Simulation summary

PET-MAD-S 1.6+D3(BJ) (machine-learned potential) predicts that Al3In3P4As2 (Cm) has a unit cell volume (24 atoms) of 563.2 Å³.

DFT-PBEsol predicts that AgGa4AlS8 (P-42m) has a unit cell volume (14 atoms) of 295.5 Å³.